Calculated properties

CaRu2Sn2B in P4/mmm, 119Sn Mössbauer spectrum
functional: r²SCAN
isomer shift against CaSnO3 or SnO2 (Sn): 1.69 mm/s
quadrupole splitting (Sn): -0.25 mm/s
field gradient Vzz (Sn): 3.03 ×10²¹ V/m²
field gradient's asymmetry (Sn): 0.00

K3In3SnS8 in R-3m, 119Sn Mössbauer spectrum
functional: r²SCAN+rVV10
isomer shift against CaSnO3 or SnO2 (Sn): 1.08 mm/s
quadrupole splitting (Sn): -0.12 mm/s
field gradient Vzz (Sn): 1.46 ×10²¹ V/m²
field gradient's asymmetry (Sn): 0.00

SnMgRb2Se4 in No. 121, 119Sn Mössbauer spectrum
functional: r²SCAN+rVV10
isomer shift against CaSnO3 or SnO2 (Sn): 1.51 mm/s
quadrupole splitting (Sn): 0.31 mm/s
field gradient Vzz (Sn): -3.68 ×10²¹ V/m²
field gradient's asymmetry (Sn): 0.00

SnGa3Cu4Y2 in No. 115, 119Sn Mössbauer spectrum
functional: r²SCAN
isomer shift against CaSnO3 or SnO2 (Sn): 1.66 mm/s
quadrupole splitting (Sn): 0.96 mm/s
field gradient Vzz (Sn): -11.6 ×10²¹ V/m²
field gradient's asymmetry (Sn): 0.00

Sn2Ga4Sr in No. 15, 119Sn Mössbauer spectrum
functional: r²SCAN
isomer shift against CaSnO3 or SnO2 (Sn): 2.34 mm/s
quadrupole splitting (Sn): 1.45 mm/s
field gradient Vzz (Sn): -17.3 ×10²¹ V/m²
field gradient's asymmetry (Sn): 0.19

Bi2Sn2Sr5 in No. 64, 119Sn Mössbauer spectrum
functional: r²SCAN+rVV10
isomer shift against CaSnO3 or SnO2 (Sn): 2.03 mm/s
quadrupole splitting (Sn): -0.33 mm/s
field gradient Vzz (Sn): 3.92 ×10²¹ V/m²
field gradient's asymmetry (Sn): 0.36

SnNiSbO6 in No. 15, 119Sn Mössbauer spectrum
functional: r²SCAN
isomer shift against CaSnO3 or SnO2 (Sn): 0.20 mm/s
quadrupole splitting (Sn): -0.77 mm/s
field gradient Vzz (Sn): 8.50 ×10²¹ V/m²
field gradient's asymmetry (Sn): 0.77

Sn2RuMg in No. 63, 119Sn Mössbauer spectrum
functional: r²SCAN
isomer shift against CaSnO3 or SnO2 (Sn): 1.79 mm/s
quadrupole splitting (Sn): 1.28 mm/s
field gradient Vzz (Sn): -14.9 ×10²¹ V/m²
field gradient's asymmetry (Sn): 0.44